1. CsAg2AtCl2 (P21/m): r²SCAN+rVV10 electrons per atom (filled shells, Cl 3p) 5.7, band centre from the valence band top (filled shells, Cl 3p) -2.03 eV
2. La3Rh4Ge4 (Immm): r²SCAN electrons per atom (filled shells, Ge 4s) 1.3, band centre from the Fermi level (filled shells, Ge 4s) -9.02 eV, electrons per atom (filled shells, Ge 4p) 2.8, band centre from the Fermi level (filled shells, Ge 4p) -3.07 eV
3. CsLuAgTe3 (Cmcm): r²SCAN+rVV10 electrons per atom (filled shells, Cs 5p) 6.0, band centre from the Fermi level (filled shells, Cs 5p) -8.34 eV, electrons per atom (filled shells, Ag 4d) 9.8, band centre from the Fermi level (filled shells, Ag 4d) -4.05 eV, electrons per atom (filled shells, Lu 5d) 2.1, electrons per atom (filled shells, Lu 4f) 14
4. PaGe3 (Pm-3m): r²SCAN electrons per atom (filled shells, Pa 6d) 3.2, band centre from the Fermi level (filled shells, Pa 6d) -4.27 eV, electrons per atom (filled shells, Pa 5f) 1.9, band centre from the Fermi level (filled shells, Pa 5f) -1.04 eV, electrons per atom (filled shells, Ge 4s) 1.3, band centre from the Fermi level (filled shells, Ge 4s) -8.19 eV